Compound, Space group, Theory, Volume magnetization μ_0M [T], P(E_F) [%]
Ti3Fe8Ge, R3m, r²SCAN, 1.13, -11